Computed values

| Compound | Symmetry | Theory | μ_Gd (excl. Sm 4f moments) [μB] |
|---|---|---|---|
| SmGdV$_{2}$O$_{8}$ | I$\bar{4}$m2 | r2SCAN | 6.88 |